[r²SCAN] Ga3AlPAs3 (Pmm2, #25), uniaxial [010] strain of -1.5%: longest As–neighbour distance in the first coordination sphere = 2.445 angstrom, mean transverse strain ε_trans = 0.336 %